HoOsB4 (space group Pbam) by DFT-r2SCAN (remark: 4f levels left out) → formation energy relative to the convex hull 0.0 meV atom⁻¹, Fermi-level density of states 0.13 per eV per atom, bare Sommerfeld coefficient 1.92 mJ/(mol K²), ρ 10.92 g/cc, spin-orbit-corrected formation energy per atom -0.654 eV per atom
AgScTe2O8 (space group Cmmm) by DFT-r2SCAN → formation energy relative to the convex hull 97 meV atom⁻¹, cohesive energy (E_coh) 4.27 eV per atom, Fermi-level density of states 0.04 per eV per atom, bare Sommerfeld coefficient 1.1 mJ/(mol K²), ρ 5.89 g/cc, spin-orbit-corrected formation energy per atom -1.411 eV per atom
WFe4Al5 (space group P4/mmm) by DFT-r2SCAN → formation energy relative to the convex hull 49 meV atom⁻¹, cohesive energy (E_coh) 4.63 eV per atom, Fermi-level density of states 0.38 per eV per atom, bare Sommerfeld coefficient 8.9 mJ/(mol K²), ρ 6.78 g/cc, spin-orbit-corrected formation energy per atom -0.174 eV per atom
VMoTe4 (space group Cm) by r²SCAN+rVV10 → formation energy relative to the convex hull 93 meV atom⁻¹, cohesive energy (E_coh) 3.83 eV per atom, Fermi-level density of states 0.31 per eV per atom, bare Sommerfeld coefficient 4.44 mJ/(mol K²), ρ 7.30 g/cc, spin-orbit-corrected formation energy per atom -0.329 eV per atom
Hf2VNi9 (space group P4/mmm) by DFT-r2SCAN → formation energy relative to the convex hull 58 meV atom⁻¹, cohesive energy (E_coh) 5.29 eV per atom, Fermi-level density of states 0.32 per eV per atom, bare Sommerfeld coefficient 9.1 mJ/(mol K²), ρ 10.72 g/cc, spin-orbit-corrected formation energy per atom -0.355 eV per atom
Ta2NbMo5 (space group I4/mmm) by DFT-r2SCAN → formation energy relative to the convex hull 16 meV atom⁻¹, cohesive energy (E_coh) 6.47 eV per atom, Fermi-level density of states 0.50 per eV per atom, bare Sommerfeld coefficient 9.52 mJ/(mol K²), ρ 11.84 g/cc, spin-orbit-corrected formation energy per atom -0.158 eV per atom
HfZr2Pt9 (space group P4/mmm) by DFT-r2SCAN → formation energy relative to the convex hull 11 meV atom⁻¹, cohesive energy (E_coh) 6.86 eV per atom, Fermi-level density of states 0.08 per eV per atom, bare Sommerfeld coefficient 2.2 mJ/(mol K²), ρ 18.07 g/cc, spin-orbit-corrected formation energy per atom -1.090 eV per atom
Au5Zn3 (space group P4/mmm) by DFT-r2SCAN → formation energy relative to the convex hull 8 meV atom⁻¹, cohesive energy (E_coh) 2.87 eV per atom, Fermi-level density of states 0.23 per eV per atom, bare Sommerfeld coefficient 4.32 mJ/(mol K²), ρ 15.22 g/cc, spin-orbit-corrected formation energy per atom -0.188 eV per atom
NbRhSb (space group F-43m) by DFT-r2SCAN → formation energy relative to the convex hull 160 meV atom⁻¹, cohesive energy (E_coh) 5.25 eV per atom, Fermi-level density of states 0.63 per eV per atom, bare Sommerfeld coefficient 4.47 mJ/(mol K²), ρ 8.89 g/cc, spin-orbit-corrected formation energy per atom -0.439 eV per atom
Zr6RhSb2 (space group P-62m) by DFT-r2SCAN → formation energy relative to the convex hull 0.0 meV atom⁻¹, cohesive energy (E_coh) 5.70 eV per atom, Fermi-level density of states 0.63 per eV per atom, bare Sommerfeld coefficient 13.23 mJ/(mol K²), ρ 7.58 g/cc, spin-orbit-corrected formation energy per atom -0.737 eV per atom
Fe14GaGe (space group Cmmm) by DFT-r2SCAN → formation energy relative to the convex hull 28 meV atom⁻¹, cohesive energy (E_coh) 4.54 eV per atom, Fermi-level density of states 0.53 per eV per atom, bare Sommerfeld coefficient 20.0 mJ/(mol K²), ρ 8.02 g/cc
GdNiGe2 (space group Cmcm) by DFT-r2SCAN → formation energy relative to the convex hull 0.0 meV atom⁻¹, cohesive energy (E_coh) 4.85 eV per atom, Fermi-level density of states 0.40 per eV per atom, bare Sommerfeld coefficient 3.76 mJ/(mol K²), ρ 8.41 g/cc
Ca5Ag4 (space group C2/m) by DFT-r2SCAN → formation energy relative to the convex hull 29 meV atom⁻¹, cohesive energy (E_coh) 2.69 eV per atom, Fermi-level density of states 0.61 per eV per atom, bare Sommerfeld coefficient 13.05 mJ/(mol K²), ρ 4.06 g/cc
HfRh2Pt (space group P4/mmm) by DFT-r2SCAN → formation energy relative to the convex hull 0.0 meV atom⁻¹, cohesive energy (E_coh) 6.69 eV per atom, Fermi-level density of states 0.57 per eV per atom, bare Sommerfeld coefficient 5.36 mJ/(mol K²), ρ 15.72 g/cc, spin-orbit-corrected formation energy per atom -0.952 eV per atom
SrYIn6 (space group P4/mmm) by DFT-r2SCAN → formation energy relative to the convex hull 56 meV atom⁻¹, cohesive energy (E_coh) 2.99 eV per atom, Fermi-level density of states 0.50 per eV per atom, bare Sommerfeld coefficient 9.44 mJ/(mol K²), ρ 6.87 g/cc
CuAuZnAl (space group F-43m) by DFT-r2SCAN → formation energy relative to the convex hull 73 meV atom⁻¹, cohesive energy (E_coh) 3.31 eV per atom, Fermi-level density of states 0.18 per eV per atom, bare Sommerfeld coefficient 1.64 mJ/(mol K²), ρ 10.25 g/cc, spin-orbit-corrected formation energy per atom -0.230 eV per atom
Y6As3TeSe2 (space group C2/m) by r²SCAN+rVV10 → formation energy relative to the convex hull 17 meV atom⁻¹, cohesive energy (E_coh) 5.51 eV per atom, Fermi-level density of states 0.35 per eV per atom, bare Sommerfeld coefficient 9.8 mJ/(mol K²), ρ 5.78 g/cc, spin-orbit-corrected formation energy per atom -1.915 eV per atom
Co2SeS (space group P2) by r²SCAN+rVV10 → formation energy relative to the convex hull 126 meV atom⁻¹, cohesive energy (E_coh) 4.21 eV per atom, Fermi-level density of states 0.48 per eV per atom, bare Sommerfeld coefficient 4.52 mJ/(mol K²), ρ 5.42 g/cc
La2PtGa (space group P2_1/m) by DFT-r2SCAN → formation energy relative to the convex hull 54 meV atom⁻¹, cohesive energy (E_coh) 5.02 eV per atom, Fermi-level density of states 0.78 per eV per atom, bare Sommerfeld coefficient 7.36 mJ/(mol K²), ρ 8.40 g/cc, spin-orbit-corrected formation energy per atom -0.917 eV per atom
Ti3Fe2Rh (space group P4/mmm) by DFT-r2SCAN → formation energy relative to the convex hull 0.0 meV atom⁻¹, cohesive energy (E_coh) 5.26 eV per atom, Fermi-level density of states 0.44 per eV per atom, bare Sommerfeld coefficient 6.24 mJ/(mol K²), ρ 7.21 g/cc
RuRh5 (space group P4/mmm) by DFT-r2SCAN → formation energy relative to the convex hull 10 meV atom⁻¹, cohesive energy (E_coh) 5.58 eV per atom, Fermi-level density of states 1.14 per eV per atom, bare Sommerfeld coefficient 16.14 mJ/(mol K²), ρ 12.45 g/cc
Hf2RhGe2 (space group C2/m) by DFT-r2SCAN → formation energy relative to the convex hull 35 meV atom⁻¹, cohesive energy (E_coh) 5.99 eV per atom, Fermi-level density of states 0.36 per eV per atom, bare Sommerfeld coefficient 4.20 mJ/(mol K²), ρ 11.65 g/cc, spin-orbit-corrected formation energy per atom -0.802 eV per atom
CaCoC2 (space group Amm2) by DFT-r2SCAN → formation energy relative to the convex hull 57 meV atom⁻¹, cohesive energy (E_coh) 5.63 eV per atom, Fermi-level density of states 0.12 per eV per atom, bare Sommerfeld coefficient 1.16 mJ/(mol K²), ρ 4.06 g/cc
CsMnN2 (space group Cmce) by DFT-r2SCAN → formation energy relative to the convex hull 38 meV atom⁻¹, cohesive energy (E_coh) 3.74 eV per atom, Fermi-level density of states 0.24 per eV per atom, bare Sommerfeld coefficient 2.28 mJ/(mol K²), ρ 4.73 g/cc